r2SCAN meta-GGA gives Na$_{3}$La$_{2}$(BO$_{3}$)$_{3}$ (space group Amm2) a NLO coefficient d$_{powder}$ of 1.25 pm/V, a maximum SHG coefficient d for parallel pump and harmonic polarizations of 1.79 pm/V and a Miller coefficient of 0.154 pm/V. r2SCAN meta-GGA predicts that GaTa(PO$_{4}$)$_{2}$(SO$_{4}$) (space group Cc) has a NLO coefficient d$_{powder}$ of 1.50 pm/V, a maximum SHG coefficient d for parallel pump and harmonic polarizations of 2.17 pm/V and a Miller coefficient of 0.222 pm/V. r2SCAN meta-GGA gives Ga$_{2}$SiTe (space group I-42d) a NLO coefficient d$_{powder}$ of 123 pm/V, a maximum SHG coefficient d for parallel pump and harmonic polarizations of 168 pm/V and a Miller coefficient of 0.087 pm/V. r2SCAN meta-GGA gives α-disodium disulfide a NLO coefficient d$_{powder}$ of 0.21 pm/V, a maximum SHG coefficient d for parallel pump and harmonic polarizations of 0.30 pm/V and a Miller coefficient of 0.013 pm/V. r2SCAN meta-GGA predicts that ZnBeS2 (space group Pna21) has a NLO coefficient d$_{powder}$ of 3.66 pm/V, a maximum SHG coefficient d for parallel pump and harmonic polarizations of 7.83 pm/V and a Miller coefficient of 0.049 pm/V. r2SCAN meta-GGA gives B3 beryllium telluride a NLO coefficient d$_{powder}$ of 6.77 pm/V, a maximum SHG coefficient d for parallel pump and harmonic polarizations of 9.25 pm/V, a refractive index of 2.623 and a Miller coefficient of 0.033 pm/V. Experimentally, it has a refractive index of 2.65 (at 589 nm). r2SCAN meta-GGA predicts that tellurium tetrafluoride (space group P2$_{1}$2$_{1}$2$_{1}$) has a NLO coefficient d$_{powder}$ of 0.60 pm/V, a maximum SHG coefficient d for parallel pump and harmonic polarizations of 0.82 pm/V and a Miller coefficient of 0.121 pm/V. r2SCAN meta-GGA gives Cd$_{3}$Zn$_{2}$TeSe$_{4}$ (space group Imm2) a NLO coefficient d$_{powder}$ of 26.8 pm/V, a maximum SHG coefficient d for parallel pump and harmonic polarizations of 42.7 pm/V and a Miller coefficient of 0.134 pm/V. r2SCAN meta-GGA gives gold cyanide (space group P6mm) a NLO coefficient d$_{powder}$ of 12.6 pm/V, a maximum SHG coefficient d for parallel pump and harmonic polarizations of 14.8 pm/V and a Miller coefficient of 0.086 pm/V. r2SCAN meta-GGA predicts that SrAlON (space group Pca2$_{1}$) has a NLO coefficient d$_{powder}$ of 1.60 pm/V, a maximum SHG coefficient d for parallel pump and harmonic polarizations of 3.57 pm/V and a Miller coefficient of 0.069 pm/V. r2SCAN meta-GGA predicts that LaSiO$_{3}$F (space group P-62c) has a NLO coefficient d$_{powder}$ of 0.84 pm/V, a maximum SHG coefficient d for parallel pump and harmonic polarizations of 1.22 pm/V and a Miller coefficient of 0.089 pm/V. r2SCAN meta-GGA gives Ca$_{5}$NbN$_{5}$ (space group Cm) a NLO coefficient d$_{powder}$ of 21.6 pm/V, a maximum SHG coefficient d for parallel pump and harmonic polarizations of 44.5 pm/V and a Miller coefficient of 0.193 pm/V. r2SCAN meta-GGA predicts that brushite (CaHPO$_{4}$·2H$_{2}$O) has a NLO coefficient d$_{powder}$ of 0.41 pm/V, a maximum SHG coefficient d for parallel pump and harmonic polarizations of 0.65 pm/V and a Miller coefficient of 0.128 pm/V. r2SCAN meta-GGA gives I-copper tungsten selenide a NLO coefficient d$_{powder}$ of 38.9 pm/V, a maximum SHG coefficient d for parallel pump and harmonic polarizations of 53.1 pm/V and a Miller coefficient of 0.156 pm/V. r2SCAN meta-GGA gives tantalum oxyphosphate (space group Cc) a NLO coefficient d$_{powder}$ of 3.52 pm/V, a maximum SHG coefficient d for parallel pump and harmonic polarizations of 7.66 pm/V and a Miller coefficient of 0.183 pm/V. r2SCAN meta-GGA predicts that LaTeF (space group P-6m2) has a NLO coefficient d$_{powder}$ of 39.4 pm/V, a maximum SHG coefficient d for parallel pump and harmonic polarizations of 57.1 pm/V and a Miller coefficient of 0.177 pm/V. r2SCAN meta-GGA predicts that SrCu$_{2}$GeS$_{4}$ (space group P3$_{2}$21) has a NLO coefficient d$_{powder}$ of 2.10 pm/V, a maximum SHG coefficient d for parallel pump and harmonic polarizations of 3.04 pm/V and a Miller coefficient of 0.010 pm/V. r2SCAN meta-GGA predicts that AlNbO4 (space group Pnc2) has a NLO coefficient d$_{powder}$ of 1.72 pm/V, a maximum SHG coefficient d for parallel pump and harmonic polarizations of 3.54 pm/V and a Miller coefficient of 0.035 pm/V. r2SCAN meta-GGA predicts that NaSrAs (space group P-62m) has a NLO coefficient d$_{powder}$ of 12.8 pm/V, a maximum SHG coefficient d for parallel pump and harmonic polarizations of 18.5 pm/V and a Miller coefficient of 0.052 pm/V. r2SCAN meta-GGA predicts that Li2CaGeO4 (space group I-42m) has a NLO coefficient d$_{powder}$ of 0.65 pm/V, a maximum SHG coefficient d for parallel pump and harmonic polarizations of 0.88 pm/V and a Miller coefficient of 0.068 pm/V. r2SCAN meta-GGA gives hexagonal chromium disilicide a NLO coefficient d$_{powder}$ of 0.00 pm/V and a maximum SHG coefficient d for parallel pump and harmonic polarizations of 0.00 pm/V. r2SCAN meta-GGA gives SLAO (space group I4mm) a NLO coefficient d$_{powder}$ of 2.28 pm/V, a maximum SHG coefficient d for parallel pump and harmonic polarizations of 3.39 pm/V and a Miller coefficient of 0.084 pm/V.